First-principles data

formula & space group & method & remark & total spin moment per formula unit [μB] \\
\hline
Na2In2GeSe6 & Cc, no. 9 & r2SCAN meta-GGA & - & 0.00 \\
BaMg2Bi2 & P-3m1, no. 164 & r2SCAN meta-GGA & - & 0.00 \\
LuGaAl2 & P4/mmm, no. 123 & r2SCAN meta-GGA & - & 0.00 \\
NaLu2NbO6 & P2_1, no. 4 & HSE06 hybrid DFT & - & 0.00 \\
ScZr3N5 & Pbam, no. 55 & r2SCAN meta-GGA & - & 0.00 \\
LaSc(BH4)6 & Fm-3, no. 202 & r2SCANh & - & 0.00 \\
Ba4FeCoO6 & C2/m, no. 12 & PBEsol+SOC & another spin order may be lower & 4.72 \\
Cu2CdSiO4 & C222, no. 21 & HSE06 hybrid DFT & - & 0.00 \\
PNH3I3 & Cm & optB86b-vdW & - & 0.00 \\
K2FeNiCl6 & C2 & PBEsol+SOC & another spin order may be lower & 5.99 \\
CdSiAsP & I2_12_12_1, no. 24 & HSE06 hybrid DFT & - & 0.00 \\
TaNiAs & Pnma & r2SCAN meta-GGA & - & 0.00 \\
GePO2F5 & I2_12_12_1, no. 24 & r2SCAN meta-GGA & - & 0.00 \\
gallium trifluoride & P6_3/mmc, no. 194 & r2SCAN+D4 & - & 0.00 \\
Mg2Ga2O3 & C2/m, no. 12 & r2SCAN meta-GGA & - & 0.00 \\
Sr2ZrFeO6 & Fm-3m, no. 225 & DFT (PBEsol) & other calculations of this phase find no net moment & 2.0 \\
Ta2Fe3Pd & P63/mmc & DFT (PBE) & - & 0.00 \\
Sr2ScGaSiO3 & P4/nmm, no. 129 & r2SCAN+rVV10 & - & 0.00 \\
NaLuSe2 & R-3m, no. 166 & r2SCAN+rVV10 & - & 0.00 \\
BiInSe3 & P2_1/m, no. 11 & HSE06+D3 & - & 0.00 \\
ScGaTa2O8 & P-4m2 & HSE06 hybrid DFT & - & 0.00 \\
MgZr2Zn3 & P4/mmm & r2SCAN meta-GGA & - & 0.83 \\
TlFeB2O6 & R-3, no. 148 & HSE06 hybrid DFT & not the ground state & 5.0 \\
Ti2V(PO4)3 & R-3c, no. 167 & r2SCAN+U & the magnetic order is undecided & 2.00 \\
MgHf2N3 & Cmmm, no. 65 & r2SCAN meta-GGA & - & 0.00 \\
TaNbNF7 & P2_1, no. 4 & r2SCAN+D4 & - & 0.00 \\
BaSrRu2O6 & Imm2, no. 44 & DFT (PBE) & another spin order may be lower & 3.85 \\
Yb4Bi3 & I-43d, no. 220 & DFT (PBEsol) & - & 0.00 \\
Y2Ni2Se & R-3m & HSE06 hybrid DFT & other calculations of this phase find no net moment & 0.62 \\
Li3Y3ZrO8 & C222, no. 21 & HSE06 hybrid DFT & - & 0.00 \\
Na4AsH & Cmc2_1, no. 36 & r2SCAN meta-GGA & - & 0.00 \\
Sc3Ga2Al6Ge & C2/m, no. 12 & r2SCAN meta-GGA & - & 0.00 \\